Calculated properties

At the PBE0 level, Rb5AgO2Te (P4/mmm, #123) shows a theoretical smallest direct gap of 3.131 eV.
At the HSE06 hybrid DFT level, Sr2OTe (P4/nmm, #129) (under an applied pressure of 4 GPa) shows a theoretical smallest direct gap of 2.660 eV and a median energy of the optical transitions of 6.744 eV.
At the TASK level, In3P2Sb (I-4m2, #119) (under an applied pressure of 2 GPa) shows a theoretical smallest direct gap of 1.027 eV.
At the HISS level, a (010) slab of Ge3O4 (with a thickness of about 12 Å) shows a theoretical smallest direct gap of 2.897 eV.
At the HSE06 hybrid DFT level, LaNbSe4 (I41/a) shows a theoretical smallest direct gap of 1.496 eV.
According to N12, Hf2N2S (P-3m1, #164) has a theoretical smallest direct gap of 1.956 eV.
At the vdW-DF-cx level, a two-dimensional structure of HfSSe (C2/m, #12) (1-layer-thick film) shows a theoretical smallest direct gap of 0.782 eV.
According to DD-RSH-CAM, CdZn4S2Te3 (R3m) has a theoretical smallest direct gap of 1.688 eV.